Calculated properties

* Ti6CuSb2 (P-62m): r2SCAN bulk modulus −V(∂P/∂V) 118 GPa
* Sc4RuIn (C2/c): r2SCAN bulk modulus −V(∂P/∂V) 55.2 GPa